Simulation summary

monoclinic C8H5NO3 [P21/c] was studied in r2SCAN+rVV10, where its cell volume (Z = 4) equals 678.0 Å³ and its volume per atom equals 9.970 Å³.

rhombohedral SnPbSi6 [R3m] was studied in DFT (PBE), where its cell volume (hexagonal axes) equals 582.3 Å³ and its number of formula units Z equals 3.

Within SevenNet-0 (machine-learned potential), tetragonal ScPt2Ga7 [I4/mmm] is found to have a cell volume (Z = 2) of 357.5 Å³ and a volume per atom of 17.87 Å³.

Within DFT (r2SCAN), kurgantaite (SrCaB5O9Cl·H2O) is found to have a cell volume of 208.4 Å³ and a number of atoms in the cell of 20.